formula	symmetry	system	method	result
monoclinic BeZr₂P	P2₁/m	-	r²SCAN	N_4d(E_F) of Zr in states/(eV·Zr atom) 0.79; N_3p(E_F) of P in states/(eV·P atom) 0.056
Mn2TaAl	P4/mmm	-	r²SCAN	mean imaginary part of the interband dielectric function from 800 to 2500 nm 31
orthorhombic Tl₂P₂S₆	Immm	electrons	r²SCAN + SOC	thermoelectric power at 600 K and a carrier density of 1e+18 cm⁻³ -685 μV K⁻¹; thermoelectric power at 600 K and a carrier density of 1e+19 cm⁻³ -487 μV K⁻¹; thermoelectric power at 600 K and a carrier density of 1e+20 cm⁻³ -290 μV K⁻¹; thermoelectric power at 600 K and a carrier density of 1e+21 cm⁻³ -102 μV K⁻¹
monoclinic Bi₂NbZr₈	C2/m	-	r²SCAN	intraband plasma frequency 2.01 eV; root mean square (RMS) electron velocity on the Fermi surface 2.07 ×10⁵ m/s; ρλ 27.2 ×10⁻¹⁶ Ω m²; smallest principal plasma frequency 1.73 eV; largest principal plasma frequency 2.28 eV; ρ_0λ along the best axis 21.9 ×10⁻¹⁶ Ω m²
rhombohedral NiTe₂	R3̄m	-	PBEsol+DMFT	largest lasting magnetic moment of any d shell in the paramagnetic regime 0.111 μB; maximum instantaneous local moment of a d shell 1.027 μB; mass enhancement m*/m 1.184
tetragonal Ga₃RhRu₂	P4/mmm	-	r²SCAN	ρλ figure of merit along the worst transport axis 13.1 ×10⁻¹⁶ Ω m²
monoclinic CrCoY₂O₆	P2₁/c	-	r²SCAN+U and HSE06	highest polar longitudinal optical phonon frequency 714 cm-1
trigonal SrSiVBiO₈	P3	-	r²SCAN	V/N 13.3 Å³/atom